DFT results

| Formula | Space group | Functional | Compressive thermal stress along a per unit temperature rise in a fixed cell at 300 K [MPa/K] | Temperature derivative of thermal pressure in the b direction at 300 K [MPa/K] | Thermal pressure coefficient along the c axis at 300 K [MPa/K] |
|---|---|---|---|---|---|
| VMgCuO4 | Cmcm | r2SCAN | 3.9 | 5.4 | 5.4 |
| rhombohedral boron monosulfide | - | r2SCAN+rVV10 | 1.7 | 1.7 | 0.38 |